Simulation summary

Formula; Symmetry; Method; Remark; Result
Pd2MnGa; No. 225; GGA-PBEsol; another spin order may be lower; magnetic moment per formula unit 4.05 μB
Sr2N2Cl; C2/c; r²SCAN; -; total spin moment 0.00 μB per formula unit
HfO2; Pa-3; r²SCAN; -; magnetic moment per formula unit 0.00 μB
ThMnSi2; No. 63; r²SCAN; -; magnetic moment 0.00 μB per formula unit